Computed values

With GGA-PBE, we obtain for monoclinic GdCs5O3Te (Cm) a magnetic moment of 7.0 μB per formula unit.
Calculations on CsTiSe2 (C2/c) with r²SCAN (remark: other calculations of this phase find no net moment) yield a magnetic moment of 1.0 μB per formula unit.
With r²SCAN, we obtain for orthorhombic VMn2B4 (vanadium manganese boride) (Immm) a magnetic moment of 4.5 μB per formula unit.
With r2SCANh, we obtain for rhombohedral Be4In5Ir3S16 (beryllium indium iridium sulfide) (R-3m) a magnetic moment of 0.00 μB per formula unit.